DFT results

Mg<sub>3</sub>Te<sub>2</sub>Se (space group Immm); SevenNet-0 (machine-learned potential); unit cell volume 296.7 Å³; number of atoms in the cell 12
MnB<sub>2</sub> (space group P6/mmm); r²SCAN (remark: not the ground state; doubtful); unit cell volume (Z = 1) 23.89 Å³
CuNi<sub>4</sub>Se<sub>5</sub> (space group C2/m); r2SCAN+rVV10; unit cell volume (Z = 8) 1296 Å³
V<sub>2</sub>NSb (space group P6<sub>3</sub>/mmc); HSE; unit cell volume (Z = 2) 107.0 Å³
BaNdV<sub>2</sub>O<sub>5</sub> (space group P4/mmm); r²SCAN (remark: doubtful); cell volume 117.6 Å³; number of formula units Z 1
HfGeSi<sub>2</sub>O<sub>8</sub> (space group Pmm2); r2SCAN+rVV10; unit-cell volume 123.4 Å³; number of formula units Z 1
CoNiV<sub>2</sub>P<sub>4</sub> (space group P-3m1); GGA-PBEsol; conventional cell volume 99.53 Å³; number of atoms in the cell 8
ZnAl (space group P63/mmc); r²SCAN; unit cell volume 181.8 Å³; number of atoms in the cell 12; volume per atom 15.15 Å³